First-principles data

- HgCu2GeSeS3 (No. 8), La_Hg center: DFT-HSE06 transition level above valence band (+1/0) 0.94 eV, transition level below conduction band (+1/0) 0.00 eV
- BiBaBS4 (No. 12), H_i center: r²SCAN with HSE06 band edges transition level above valence band (+1/-1) 1.75 eV, transition level below conduction band (+1/-1) 1.04 eV
- AlZnON (No. 26), V_N center: DD-RSH-CAM (remark: further charges may be stable) transition level above valence band (+3/+1) 1.33 eV, transition level below conduction band (+3/+1) 3.13 eV, transition level above valence band (+1/0) 4.11 eV, transition level below conduction band (+1/0) 0.35 eV, transition level above valence band (0/-1) 4.39 eV, transition level below conduction band (0/-1) 0.07 eV
- Al2SiO5 (No. 58), Al_i center: r²SCAN with HSE06 band edges (remark: further charges may be stable) transition level above valence band (+3/+2) 2.28 eV, transition level below conduction band (+3/+2) 4.54 eV, transition level above valence band (+2/+1) 3.58 eV, transition level below conduction band (+2/+1) 3.25 eV